First-principles data

monoclinic MgCo$_{4}$F$_{10}$ (space group C2, #5), pair: Co Mg by a learned potential, in random cells that it relaxed and DFT didn't → ordering energy by a learned potential, in cells that it relaxed and DFT didn't -1 meV per atom
cubic LuScRuPt (space group F-43m, #216), pair: Pt Ru by a learned potential, in random cells that it relaxed and DFT didn't → ordering energy by a learned potential, in cells that it relaxed and DFT didn't 4 meV per atom
rhombohedral Li$_{2}$Mg$_{2}$In (space group R3m, #160), pair: Li Mg by a learned potential, in random cells that it relaxed and DFT didn't → ordering energy by a learned potential, in cells that it relaxed and DFT didn't -6 meV per atom